Task: estimate the DFT-PBEsol result for CsGeTaS5 (P-1) (remark: doubtful).
Answer: mean electron mass 0.48 electron masses

Q: What does DFT-PBEsol give for Sr2Ba2Mg2P2BiSb (Cm)?
A: The mean electron mass is 0.17 electron masses.